DFT results

r²SCAN+rVV10 gives thallous carbonate [#12] an electron affinity of an isolated layer of 1.84 eV, a layer thickness z_max − z_min from atomic coordinates of 3.42 Å, a bulk layer spacing d of 5.14 Å and a shortest interlayer contact of 3.26 Å.
r²SCAN+rVV10 gives Cu3(SeO3)2F2 [C2/m] an electron affinity of an isolated layer of 4.28 eV, a layer thickness z_max − z_min from atomic coordinates of 3.89 Å, a bulk layer spacing d of 6.31 Å and a shortest interlayer contact of 2.60 Å.
r²SCAN+rVV10 predicts that Bi₂TeSe₂ [#166] has an electron affinity of an isolated layer of 4.70 eV, a layer thickness z_max − z_min from atomic coordinates of 7.28 Å, a layer strain upon isolation from the bulk of -0.5 %, a bulk layer spacing d of 9.96 Å and a shortest interlayer contact of 3.66 Å.